DFT results

Formula & Symmetry & System & Functional & Result \\
\hline
NaCa2Cl5 & #63 & - & r2SCAN+rVV10 & avg. Bader charge (Na) 0.89 e; avg. Bader charge (Ca) 1.60 e; avg. Bader charge (Cl) -0.82 e \\
Al4NP2As & #6 & using the Ga4NP2As cell parameters & PBEsol & bulk modulus B0 90 GPa \\
NbCu2 & #139 & - & r2SCAN+SOC & calculated VBM–CBM gap 0.00 eV \\
K2MoF6 & #164 & - & r2SCAN+U & Curie–Weiss θ -1.3 K \\
Na3Li3As2 & #64 & - & r2SCAN & r2SCAN electronic dielectric constant 6.51 \\
indium arsenide (110) covered by nickel triphosphide & - & - & r2SCAN & interfacial energy σ 0.92 J/m^2 \\
Mo2MnB2(110) surface & #127 & top layer a half-occupied layer of B, then Mo2B2 & r2SCAN & workfunction 4.89 eV \\
FeP3 & #2 & - & r2SCAN & shortest Fe–P bond length 2.17 Å; minimum P–P interatomic distance 2.17 Å \\